Computed values

r²SCAN run on Ta2Ni9Zn (P4/mmm, no. 123) finished: cell volume V (Z = 1) = 139.9 Å³, volume per atom = 11.66 Å³
HSE06 run on AlGa4N3As2 (P1, no. 1) finished: cell volume V = 148.9 Å³, number of atoms in the cell = 10